DFT results

Compound, Space group, System, Functional, Remark, Work function φ [eV]
TaAg2, P6/mmm, (11-20) surface, r2SCAN, -, 4.97
Ba3Mn2O9W (0001), P-3m1, "outermost layer half a layer of Mn, subsurface Ba", r2SCAN, -, 2.64
B4ReTh (131), Cmmm, "outermost layer 2 B, subsurface ReB", r2SCAN, -, 3.79
NbWMo3, I4mm, "(100) surface, 7.9 Å film", r2SCAN, -, 3.95
Fe4GaMn (011), P-1, -, r2SCAN, -, 4.17
AsPVW (010), Pmn21, 17.1 Å thick layer, HSE06, -, 4.81
Ta2Pt, I4/mcm, "(101) surface, 12.0 Å film", HSE06, -, 4.54
InPtZr (110), F-43m, 6.7 Å thick layer, PBEsol, -, 4.00
Ag4CaP2 (001), P42/mnm, 6.1 Å thick layer, r2SCAN, -, 4.59
Ba3InGaSn2, Imm2, "(101) surface, ending in In over Ga", r2SCAN, -, 3.38
Nb3Te8V, R-3m, "nanosheet, 2-layer stack", r2SCAN+D3(BJ), not the ground state; doubtful, 4.80
In4PtSr (010), Cmcm, "outermost layer In, subsurface Sr", r2SCAN, -, 3.72
HfZrBi, Pnma, "(010) surface, 7.8 Å film", BLYP, -, 2.81
Y3Ag2In, P4/mmm, "(110) surface, 7.6 Å film", HSE06, -, 3.45
dihafnium nitride (Hf2N), P-3m1, (01-13) facet, r2SCAN, -, 3.59
ordered Zr0.5Ti0.5AsTe (100), Imm2, 5.4 Å thick layer, HISS, -, 4.17